Calculated properties

r2SCAN with HSE06 band edges predicts that tellurium at the antimony position (Te(Sb)) in arsenopyrite-type RhSb2 (site multiplicity 4, Wyckoff letter e, coordinates 0.35 0.64 0.13) has a transition level above valence band (+1/0) of 0.11 eV and a transition level below conduction band (+1/0) of 0.01 eV.
r2SCAN+rVV10 predicts that ZnCl2 (P42/nmc) has a quadrupole coupling size (Cl) of 24.4 MHz and a highest NQR line (Cl) of 13.4 MHz.